Simulation summary

Br₉K₃Mo₂ (space group P6₃/m)
functional: r2SCAN+U+rVV10
V_zz at the Mo nucleus: -0.037 ×10²¹ V/m²
Mo quadrupolar asymmetry parameter η_Q: 0.91
magnitude of e²qQ/h at the Mo site: 0.020 MHz
position of the highest-frequency peak in the molybdenum NQR spectrum: 0.005 MHz

Cs2CdSnCl6 (space group Fm-3m), 119Sn Mössbauer spectrum
functional: r2SCAN+rVV10
δ(Sn) relative to CaSnO₃ or SnO₂: 4.29 mm/s
Mössbauer quadrupole splitting of tin: 0.00 mm/s